We ran DFT-r2SCAN on O8PbSrW2 (I-4) and found that its unit cell volume is 356.9 Å³, its number of atoms in the cell is 24 and its volume per atom is 14.87 Å³.

When Ag4Cl5Na (I4/mmm) is calculated with DFT-PBEsol, the cell volume is 408.5 Å³, the number of atoms in the cell is 20 and the volume per atom is 20.42 Å³.

When ordered Ba0.5Ca0.5Au (P4/mmm) is calculated with DFT-HSE06, the volume of the conventional unit cell is 112.2 Å³ and the number of atoms in the cell is 4.

When HfSnP2I2 (Pm) is calculated with PBE+D3(BJ), the unit cell volume is 165.5 Å³, the number of formula units Z is 1 and the volume per atom is 27.58 Å³.

We ran DFT-r2SCAN on AgK5O2S (P4/mmm) and found that its cell volume V (Z = 1) is 248.4 Å³.

When HgMgS4Zn2 (R3m) is calculated with PET-OMat-S (machine-learned potential), the unit cell volume (hexagonal axes, 24 atoms) is 540.4 Å³.

When Sr2VO(AsO4)2 (Cc) is calculated with DFT-HSE06, the volume of the conventional unit cell is 734.2 Å³, the number of atoms in the cell is 56 and the volume per atom is 13.11 Å³.

We ran r2SCAN+rVV10 on Hf15N29Sc13 (Cm) and found that its unit-cell volume is 1319 Å³, its number of atoms in the cell is 114 and its volume per atom is 11.57 Å³.

When AuCd3 (P-3c1) is calculated with r2SCAN+rVV10, the cell volume V is 488.9 Å³ and the number of formula units Z is 6.

When BiGaPSb (Pmm2) is calculated with DFT (LDA), the cell volume is 103.8 Å³ and the number of formula units Z is 1.

When TlTiO(AsO4) (Pna21) is calculated with DFT-r2SCAN, the unit cell volume is 951.0 Å³, the number of atoms in the cell is 64 and the volume per atom is 14.86 Å³.

We ran DFT-PBEsol on Cs2Po2Zn (P-1) and found that its unit cell volume (Z = 1) is 243.7 Å³ and its volume per atom is 48.74 Å³.

We ran DFT-r2SCAN on AlGa4In2ScSe12 (P1) and found that its cell volume V (20 atoms) is 485.8 Å³.

We ran DFT-PBEsol on Hg8SSeTe6 (Amm2) and found that its unit cell volume is 1044 Å³, its number of atoms in the cell is 32 and its volume per atom is 32.63 Å³.

When Ti2MoMn (Fm-3m) is calculated with DFT-r2SCAN, the unit-cell volume (16 atoms) is 247.7 Å³.

We ran DFT-PBE on ordered Cd0.5Zn0.5S (P6_3mc) and found that its volume of the conventional unit cell is 184.4 Å³ and its number of atoms in the cell is 8.

We ran PET-OMat-S (machine-learned potential) on ordered Cd0.25Zn0.75S (P3m1) and found that its volume of the conventional unit cell is 173.0 Å³ and its number of atoms in the cell is 8.

We ran PBE+D3 on cubic indium phosphide (F-43m) and found that its unit cell volume is 210.3 Å³ and its number of formula units Z is 4.

When B2Ta3 (P4/mbm) is calculated with DFT-r2SCAN, the unit cell volume is 125.6 Å³ and the number of formula units Z is 2.

When ZrWC2 (P4/mmm) is calculated with DFT-PBE, the volume of the unit cell is 46.13 Å³, the number of formula units Z is 1 and the volume per atom is 11.53 Å³.

When Fe6Ge2O9Pt (I-42m) is calculated with PBE+U, the volume of the unit cell is 498.6 Å³ and the number of formula units Z is 2.

When CdF6Ir (R-3) is calculated with DFT-r2SCAN, the unit cell volume (hexagonal axes, Z = 3) is 335.0 Å³.

We ran DFT-HSE06 on AlO8ScTa2 (Imm2) and found that its volume of the conventional unit cell is 265.8 Å³ and its number of atoms in the cell is 24.

We ran DFT (LDA) on InGa2AlSb4 (C2/m) and found that its unit cell volume is 383.7 Å³ and its number of atoms in the cell is 16.